Calculated properties

KSnP (P6_3mc)
functional: PBE
unit cell volume: 182.2 Å³
number of atoms in the cell: 6

Ti3InN (Pm-3m)
functional: LAK
volume of the conventional unit cell: 76.02 Å³
number of atoms in the cell: 5

Ni6PtPd (Cm)
functional: r²SCAN
conventional cell volume: 568.2 Å³
number of formula units Z: 6

YAgZn2Te4 (P3m1)
functional: r2SCAN+rVV10
unit cell volume: 237.8 Å³
number of atoms in the cell: 8

YGaTeO6 (P-31c)
functional: r²SCAN
unit cell volume: 220.5 Å³
number of formula units Z: 2

YbHg2P2 (P-3m1)
functional: r²SCAN
unit cell volume (5 atoms): 111.0 Å³
volume per atom: 22.21 Å³

ScTi3N4 (Cmmm)
functional: OFR2
unit-cell volume (Z = 2): 157.0 Å³
volume per atom: 9.809 Å³

Ni3Fe (P4/mmm)
functional: PBEsol
volume of the conventional unit cell (Z = 1): 42.35 Å³

Sc8PtZn2 (C2/m)
functional: r²SCAN
volume of the unit cell: 465.7 Å³
number of formula units Z: 2
volume per atom: 21.17 Å³

Cd4HgS3Te2 (Cm)
functional: HSE06
unit-cell volume (20 atoms): 581.2 Å³

Ag9Cu (P4/m)
functional: EAM (force field)
conventional cell volume: 165.9 Å³
number of formula units Z: 1

Li2SiS3 (Cmc2_1)
functional: r2SCAN+rVV10
unit cell volume: 462.7 Å³
number of atoms in the cell: 24

VO2 (P2_1/c)
functional: PBE
volume of the conventional unit cell (Z = 4): 112.5 Å³

MnCoIn (I4mm)
functional: rMS-RPBEl
unit cell volume: 90.89 Å³
number of atoms in the cell: 6

SnHPO3 (Cc)
functional: r2SCAN+rVV10
unit cell volume: 335.0 Å³
number of formula units Z: 4

NbMo3 (Fm-3m)
functional: r²SCAN
volume of the conventional unit cell (Z = 4): 257.9 Å³